First-principles data

## W₂V₂NaKO₁₂ (Pc)
r²SCAN results
density: 4.50 g/cm3
ΔE vs. competing phases: 39 meV per atom
cohesion energy: 5.79 eV atom⁻¹

## non-crystalline InGaZnO (atomic ratio In:Ga:Zn:O = 14.3:14.3:14.3:57.1)
r2SCAN+rVV10 results
remark: a learned potential made the glass
density: 5.98 g/cm3

## BiPO₄ (P31m)
r²SCAN results
density: 6.08 g/cm3
ΔE vs. competing phases: 297 meV per atom
cohesion energy: 4.63 eV atom⁻¹
lab value: BiPO4 (P21/m): density 6.323 g/cm³

## Bi₄PbSnCd₂ (I4̄)
r²SCAN results
density: 7.370 g/cm3
average nearest-neighbor distance ⟨dNN⟩: 2.919 angstrom
unit-cell edge length a: 6.792 angstrom
unit-cell edge length c: 13.55 angstrom
avg. distance from Sn to its 4 NNs: 2.930 angstrom
avg. distance from Pb to its 4 NNs: 3.015 angstrom

## Pd₅YP₂ (Immm)
r²SCAN results
density: 8.74 g/cm3

## PaDyO₄ (P4/mmm)
r²SCAN results
density: 9.88 g/cm3
ΔE vs. competing phases: -166 meV per atom

## Cu₃Sm₃Sb₄ (I4̄3d)
HSE06 results
density: 8.31 g/cm3
ΔE vs. competing phases: -31 meV per atom

## Na6AgF12 (P-1)
r²SCAN results
density: 3.07 g/cm3
ΔE vs. competing phases: 33 meV per atom
cohesion energy: 3.17 eV atom⁻¹

## α-O (C2/m), C2/c symmetry prior to optimization
r2SCAN+D3(BJ) results
density: 1.528 g/cm3
β (conventional cell): 113.2 degrees
lab value: density 1538 kg/m³ (α)

## amorphous Co65B26W9
r²SCAN results
remark: a learned potential made the glass
density: 9.736 g/cm3
average CN: 11.995
average bond length: 2.406 angstrom
formation energy per atom: 0.039 eV atom⁻¹

## In₂Ca₂SrN₄ (P2₁)
r²SCAN results
density: 4.87 g/cm3
cohesion energy: 3.99 eV atom⁻¹

## ScNi₂ErO₅ (P2₁/c)
r2SCAN+U results
density: 7.09 g/cm3
ΔE vs. competing phases: 35 meV per atom

## non-crystalline SiAlON (30.2 at.% Si, 11.2 at.% Al, 21.7 at.% O and 36.9 at.% N)
r2SCAN+rVV10 results
remark: a learned potential made the glass
density: 2.98 g/cm3

## amorphous Si62Al22Ca16 oxynitride with 34% N
r2SCAN+rVV10 results
remark: a learned potential made the glass
density: 2.797 g/cm3
Young's modulus E: 116 GPa
mean cationic coordination number ⟨CN⟩: 4.42
average bond length: 1.888 angstrom
formation energy per atom: -2.40 eV atom⁻¹

## amorphous Si10Ge7Se83
r2SCAN+rVV10 results
remark: a learned potential made the glass
density: 3.967 g/cm3
Young's modulus E: 12.022 GPa
average CN: 2.343
average bond length: 2.342 angstrom
formation energy per atom: -0.125 eV atom⁻¹

## amorphous As33Si15Ge6Se46
a learned potential results
density: 3.820 g/cm3
number density: 33.046 atoms/nm³
mean coordination number (MCN): 2.755

## Mg₅Li₆Rb₄H₇F₁₃ (Pmmm)
r2SCAN+rVV10 results
density: 3.19 g/cm3
ΔE vs. competing phases: 37 meV per atom
cohesion energy: 3.80 eV atom⁻¹

## AgTe5 (P-1), no spin
r2SCAN+rVV10 results
density: 6.99 g/cm3
cohesion energy: 2.59 eV atom⁻¹
DOS at the Fermi level: 0.316 per eV per atom

## K₂FrAs (P3̄m1)
r²SCAN results
density: 3.69 g/cm3
ΔE vs. competing phases: 1 meV per atom

## a-Fe-P-Ti (16 at.% P and 10 at.% Ti, balance Fe)
r²SCAN results
remark: a learned potential made the glass
density: 6.86 g/cm3

## Ga₂PtTe₄ (P2₁/m)
r2SCAN+rVV10 results
density: 6.97 g/cm3
cohesion energy: 3.60 eV atom⁻¹
DOS at the Fermi level: 0.086 per eV per atom

## CoFeB₂ (P2₁/m)
r²SCAN results
density: 7.24 g/cm3
ΔE vs. competing phases: 39 meV per atom
DOS at the Fermi level: 0.46 per eV per atom

## Y₂MoO₇ (P2₁)
r2SCAN+rVV10 results
density: 5.18 g/cm3
ΔE vs. competing phases: 65 meV per atom
cohesion energy: 6.34 eV atom⁻¹

## Lu3Cu3Sb4 (I-43d)
r2SCAN+rVV10 results
density: 9.62 g/cm3
ΔE vs. competing phases: 3 meV per atom
cohesion energy: 4.46 eV atom⁻¹